DFT results

Compound; Space group; Method; Result
Nb2Fe3Al; #194; PBEsol; cell volume (12 atoms) 158.8 Å³
CaScPd2; P4/mmm; r2SCAN; "cell volume 78.84 Å³; number of formula units Z 1; volume per atom 19.71 Å³"
ferroelectric orthorhombic hafnium oxide; -; PBE; "cell volume (12 atoms) 135.1 Å³; volume per atom 11.25 Å³"
Ba2AgCuP2; #187; r²SCAN+rVV10; "cell volume 147.0 Å³; number of formula units Z 1"